Calculated properties

Task: estimate the r²SCAN shifted to the HSE06 gap result for EuBS3O12 [C2/c].
Answer: real part of the refractive index at 589 nm with the electric field 5° off the a axis 1.68, refractive index for 589 nm light polarised parallel to the b-axis 1.73 and refractive index (589 nm, nearly ⊥ ab plane) 1.80

Task: estimate the r²SCAN+rVV10 result for trigonal Pd3P2S8 (0001)/orthorhombic SrZnO2 (001).
Answer: work of separation W_sep 0.244 J m-2, minimum distance across the interface d_min 3.03 Å and interface dipole Δ -0.428 eV

Task: estimate the r2SCAN result for Sr3In2Ga2 [C2/m].
Answer: second-order elastic constant C46 2.6 GPa

Q: What does r2SCAN give for Au4In3Ga [P2/c]?
A: The D(E_F) with spin-orbit interaction is 0.32 per eV per atom.